Simulation summary

r²SCAN gives RhPt2Zn (space group P4/mmm) a mean Bader charge (Rh) of 0.23 e, a mean Bader charge (Pt) of -0.44 e and a mean Bader charge (Zn) of 0.65 e.
r²SCAN predicts that Zr2W4Zn3C3 (space group C2/c) has a mean Bader charge (Zr) of 1.61 e, a mean Bader charge (W) of 0.79 e, a mean Bader charge (Zn) of -0.39 e and a mean Bader charge (C) of -1.74 e.
r2SCAN+U predicts that CdNi2TeO6 (space group R3) has a mean Bader charge (Cd) of 1.38 e, a mean Bader charge (Ni) of 1.34 e, a mean Bader charge (Te) of 3.35 e and a mean Bader charge (O) of -1.23 e.
r²SCAN gives Ni6PdPt3 (space group P21/m) a mean Bader charge (Ni) of 0.31 e, a mean Bader charge (Pd) of -0.23 e and a mean Bader charge (Pt) of -0.55 e.
r2SCAN+rVV10 gives Ba4NbAs4 (space group P4_2/nmc) a mean Bader charge (Ba) of 1.27 e, a mean Bader charge (Nb) of 1.17 e and a mean Bader charge (As) of -1.57 e.
r²SCAN gives CaPdSn2 (space group Cmcm) a mean Bader charge (Ca) of 1.38 e, a mean Bader charge (Pd) of -1.00 e and a mean Bader charge (Sn) of -0.19 e.
r²SCAN gives MgPd3As (space group C2/m) a mean Bader charge (Mg) of 1.62 e, a mean Bader charge (Pd) of -0.48 e and a mean Bader charge (As) of -0.19 e.
r²SCAN gives La3Zn4Si2 (space group C2/m) a mean Bader charge (La) of 1.46 e, a mean Bader charge (Zn) of -0.50 e and a mean Bader charge (Si) of -1.20 e.
r²SCAN gives MgNb2Co3Bi3 (space group Cc) a mean Bader charge (Mg) of 1.59 e, a mean Bader charge (Nb) of 1.09 e, a mean Bader charge (Co) of -0.80 e and a mean Bader charge (Bi) of -0.46 e.
r²SCAN gives MgRh2Zn2 (space group C2/m) a mean Bader charge (Mg) of 1.60 e, a mean Bader charge (Rh) of -0.92 e and a mean Bader charge (Zn) of 0.12 e.
r²SCAN gives Cu5AlP (space group P4/mmm) a mean Bader charge (Cu) of -0.17 e, a mean Bader charge (Al) of 1.46 e and a mean Bader charge (P) of -0.63 e.
r²SCAN gives Sc2PtAl3 (space group R-3m) a mean Bader charge (Sc) of 1.47 e, a mean Bader charge (Pt) of -3.61 e and a mean Bader charge (Al) of 0.23 e.
r²SCAN gives Pd8Ga2P (space group C2/m) a mean Bader charge (Pd) of -0.18 e, a mean Bader charge (Ga) of 0.67 e and a mean Bader charge (P) of 0.10 e.
r²SCAN predicts that YIrC2 (space group Amm2) has a mean Bader charge (Y) of 1.92 e, a mean Bader charge (Ir) of -0.34 e and a mean Bader charge (C) of -0.79 e.
r2SCAN+U+rVV10 predicts that Cu5PuBr12 (space group C2/m) has a mean Bader charge (Cu) of 0.73 e, a mean Bader charge (Pu) of 2.01 e and a mean Bader charge (Br) of -0.47 e.
r2SCAN+rVV10 gives C18H20 (space group P2_1/c) a mean Bader charge (C) of -0.02 e and a mean Bader charge (H) of 0.02 e.
r²SCAN predicts that LaPd8Cu4 (space group I4/mmm) has a mean Bader charge (La) of 1.67 e, a mean Bader charge (Pd) of -0.28 e and a mean Bader charge (Cu) of 0.14 e.
r2SCAN+rVV10 gives C2H6CsNO4S2 (space group P2_1/c) a mean Bader charge (Cs) of 0.92 e, a mean Bader charge (C) of -0.21 e, a mean Bader charge (O) of -1.41 e, a mean Bader charge (N) of -1.76 e, a mean Bader charge (H) of 0.09 e and a mean Bader charge (S) of 3.17 e.
r²SCAN gives CaLaNi2Pt6B2 (space group Cmmm) a mean Bader charge (Ca) of 1.44 e, a mean Bader charge (La) of 1.69 e, a mean Bader charge (Ni) of 0.07 e, a mean Bader charge (Pt) of -0.65 e and a mean Bader charge (B) of 0.32 e.
r2SCAN+U+rVV10 predicts that FeF6 (space group C2/c) has a mean Bader charge (Fe) of 2.22 e and a mean Bader charge (F) of -0.37 e.
r²SCAN predicts that Ag2IrO4 (space group C2/m) has a mean Bader charge (Ag) of 0.75 e, a mean Bader charge (Ir) of 2.13 e and a mean Bader charge (O) of -0.90 e.
r²SCAN gives BaZn2GaAl (space group I-4m2) a mean Bader charge (Ba) of 1.19 e, a mean Bader charge (Zn) of -0.65 e, a mean Bader charge (Ga) of -0.36 e and a mean Bader charge (Al) of 0.46 e.
r2SCAN+rVV10 predicts that CmBr2 (space group P6_3/mmc) has a mean Bader charge (Cm) of 1.36 e and a mean Bader charge (Br) of -0.68 e.
r2SCAN+rVV10 gives BaAt3 (space group P2_1/m) a mean Bader charge (Ba) of 1.45 e and a mean Bader charge (At) of -0.48 e.